Computed values

At the DFT-r2SCAN level, LaPdPtGa [P-6m2] shows a nearest neighbours (Pt–Ga) of 2.60 Å, a nearest neighbours (Pd–Ga) of 2.67 Å and a nearest neighbours (La–Pt) of 3.04 Å.
According to DFT-r2SCAN, CuScOS [R-3m] has a nearest neighbours (Sc–O) of 2.09 Å and a nearest neighbours (Cu–S) of 2.31 Å.
At the r2SCAN+rVV10 level, In2SnTe2 [C2/m] shows a nearest neighbours (Sn–Te) of 2.92 Å, a nearest neighbours (In–Te) of 2.98 Å and a nearest neighbours (In–In) of 3.18 Å.
According to DFT-r2SCAN, Mg3Ni2Cu [Cmmm] has a nearest neighbours (Mg–Ni) of 2.61 Å and a nearest neighbours (Mg–Cu) of 2.64 Å.
According to DFT-r2SCAN, Y6Fe2Pd [Immm] has a nearest neighbours (Fe–Fe) of 2.15 Å, a nearest neighbours (Y–Fe) of 2.80 Å and a nearest neighbours (Y–Pd) of 3.01 Å.
At the r2SCAN+rVV10 level, C13H13NO2 [Cc] shows a nearest neighbours (C–H) of 1.08 Å, a nearest neighbours (C–O) of 1.23 Å, a nearest neighbours (C–N) of 1.36 Å and a nearest neighbours (C–C) of 1.39 Å.
At the DFT-r2SCAN level, Ba2Au3ZnGa4 [P-4m2] shows a nearest neighbours (Au–Ga) of 2.65 Å, a nearest neighbours (Zn–Ga) of 2.65 Å and a nearest neighbours (Ba–Au) of 3.51 Å.
According to DFT-r2SCAN, Zr7Ir3 [P63mc] has a nearest neighbours (Zr–Ir) of 2.65 Å.
At the DFT-r2SCAN level, Rb2NbO3F [I4mm] shows a nearest neighbours (Nb–O) of 1.81 Å, a nearest neighbours (Nb–F) of 2.26 Å and a nearest neighbours (Rb–F) of 2.83 Å.
According to DFT-r2SCAN, Ca3LaIr8 [P3m1] has a nearest neighbours (Ir–Ir) of 2.61 Å, a nearest neighbours (Ca–Ir) of 3.09 Å and a nearest neighbours (La–Ir) of 3.11 Å.
According to DFT-r2SCAN, Ta6FeRu [I4/mmm] has a nearest neighbours (Ta–Fe) of 2.74 Å, a nearest neighbours (Ta–Ru) of 2.74 Å and a nearest neighbours (Ta–Ta) of 2.83 Å.
According to r2SCAN+rVV10, Li2HfI6 [R-3] has a nearest neighbours (Hf–I) of 2.85 Å and a nearest neighbours (Li–I) of 2.96 Å.